r2SCAN meta-GGA predicts that tetragonal Ag₅ScSi (No. 123) has an electrical resistivity at 300 K of 23 micro-ohm cm. r2SCAN meta-GGA gives NdNi2In (Pmma) an electrical resistivity at 300 K of 24 micro-ohm cm.